Calculated properties

formula	space group	theory	result
Mn2YBiO6	R3	r²SCAN	total spin moment per formula unit 8.0 μB
AlSSi	R-3m	HSE06+D3	M_tot per f.u. 0.00 Bohr magnetons
BeCe₃CrS₇	P6₃	r²SCAN	magnetic moment 3.0 μB/formula unit
BeF₄O₄P₂	Cc	r2SCAN+rVV10	total spin moment 0.00 μB/formula unit